compound & symmetry & functional & result \\
\hline
monoclinic La$_6$As$_2$N & P2$_1$/c, no. 14 & r²SCAN+rVV10 & cohesive energy (E$_{coh}$) 5.16 eV/atom; ρ 6.54 g cm⁻³ \\
hexagonal CeGa$_2$ & P6/mmm, no. 191 & DFT (r2SCAN) & cohesive energy (E$_{coh}$) 3.94 eV/atom; ρ 6.83 g cm⁻³ \\
rhombohedral TlIn$_2$NpI$_6$ & R3, no. 146 & r²SCAN+rVV10 & cohesive energy (E$_{coh}$) 2.98 eV/atom; ρ 5.23 g cm⁻³; E$_{form}$ (SOC) -0.802 eV/atom \\
monoclinic Rb$_2$PbPaSe$_4$ & P2/m, no. 10 & r²SCAN+rVV10 & cohesive energy (E$_{coh}$) 4.19 eV/atom; ρ 5.94 g cm⁻³; E$_{form}$ (SOC) -1.359 eV/atom \\
rhombohedral Ba$_2$Cu$_2$Si & R-3m, no. 166 & r²SCAN+rVV10 & cohesive energy (E$_{coh}$) 3.72 eV/atom; ρ 5.03 g cm⁻³ \\
monoclinic LiTl$_3$Te$_2$Se$_6$ & C2/m, no. 12 & r²SCAN+rVV10 & cohesive energy (E$_{coh}$) 2.87 eV/atom; ρ 6.97 g cm⁻³; E$_{form}$ (SOC) -0.348 eV/atom \\